r²SCAN gives a neutral Bi-site vacancy in tetragonal NiBi₂O₄ [P4₂/mbc, #135] a total magnetic moment change ΔM upon vacancy formation of 1 μ_B. r²SCAN gives a neutral Bi-site vacancy in cubic BiNaS₂ [Fd3̄m, #227] a total magnetic moment change ΔM upon vacancy formation of 1 μ_B.